DFT results

Q: What does revPBE+D3 give for chalcopyrite-type zinc tin antimonide?
A: The average volume per atom is 30.8 Å^3/atom.

Task: estimate the DFT-r2SCAN result for MnNiRhSn (F-43m, #216).
Answer: ħω_p (intraband, unscreened) 6.08 eV, position of the lowest plasmon resonance 14.08 eV, solar absorptance of an opaque sample 45 %, daylight transmittance of a 10 nm film 33 % and ⟨ε2^inter⟩ (800–2500 nm) 8.1

Q: What does DFT-r2SCAN give for LaMn6As4 (P-6m2)?
A: The orbital-resolved DOS at EF for La 5d (eV⁻¹ per La atom) is 0.30, the orbital-resolved DOS at EF for La 4f (eV⁻¹ per La atom) is 0.068, the orbital-resolved DOS at EF for Mn 3d (eV⁻¹ per Mn atom) is 0.45, the orbital-resolved DOS at EF for As 4s (eV⁻¹ per As atom) is 0.011 and the orbital-resolved DOS at EF for As 4p (eV⁻¹ per As atom) is 0.11.

Q: What does r2SCAN+rVV10 give for C32H28MnO10 (P-1, #2)?
A: The calculated monolayer band gap is 1.88 eV and the calculated minimum vertical band gap of the free-standing layer is 1.90 eV.